Simulation summary

crystal & space group & theory & remark & result \\
\hline
VPtGa intermetallic & No. 194 & PET-OMat-S (machine-learned potential) & not the ground state & unit-cell volume 88.67 Å³; number of atoms in the cell 6 \\
Cs4SnTe4 & P-43m & PET-OMAD-S (machine-learned potential) & - & unit-cell volume 440.9 Å³; number of atoms in the cell 9 \\
Sr2NaO2I & No. 166 & SevenNet-l3i5 (machine-learned potential) & - & unit-cell volume (hexagonal axes) 475.1 Å³; number of formula units Z 3 \\
rhombohedral SnTe & - & GGA-PBE & - & unit-cell volume (hexagonal axes) 202.3 Å³; number of formula units Z 3 \\
calcium tin selenide (CaSnSe2) & No. 123 & r²SCAN+rVV10 & - & unit-cell volume 105.5 Å³; number of formula units Z 1 \\
zinc-blende CdSe & No. 216 & MACE-MPA-0 (machine-learned potential) & - & unit-cell volume 242.4 Å³; number of atoms in the cell 8 \\
InGaB3Sb5 & No. 8 & MACE-MPA-0 (machine-learned potential) & - & unit-cell volume (20 atoms) 463.2 Å³ \\
Bi2Mo3O12 & P21/c & r²SCAN+D4 & - & unit-cell volume (68 atoms) 945.2 Å³ \\
NiSbTe & No. 156 & r²SCAN+rVV10 & - & unit-cell volume 66.72 Å³; number of formula units Z 1 \\
rubidium sodium magnesium phosphide (RbNaMg2P2) & No. 99 & PET-MAD-S 1.6 (machine-learned potential) & - & unit-cell volume 151.2 Å³; number of formula units Z 1 \\
Ta3V3Rh2 & R32 & GGA-PBEsol & - & unit-cell volume (hexagonal axes) 358.8 Å³; number of formula units Z 3 \\
silver bismuth selenide (Ag3BiSe4) & No. 42 & GGA-PBEsol & - & unit-cell volume 874.8 Å³; number of atoms in the cell 32; volume per atom 27.34 Å³ \\
hafnium zirconium oxide (Hf3ZrO8) & No. 38 & r²SCAN & - & unit-cell volume 267.5 Å³; number of formula units Z 2 \\
Fr2PoCl4Br2 & I4/mmm & HSE & - & unit-cell volume 684.6 Å³; number of formula units Z 2; volume per atom 38.03 Å³ \\
Ca4H7F & No. 215 & TM & - & unit-cell volume (Z = 1) 157.0 Å³ \\
hafnium ruthenium zinc germanide (HfRu4Zn2Ge) & No. 123 & r²SCAN & - & unit-cell volume (8 atoms) 113.8 Å³ \\